Computed values

Q: What does DFT (r2SCAN) give for BaInGe$_{4}$N$_{7}$ (P6$_{3}$mc)?
A: The ionisation energy of a hydrogen-like donor is 14.8 meV, the effective donor Bohr radius a$_{D}$ is 33.6 Å and the static dielectric constant for point-charge screening is 14.4.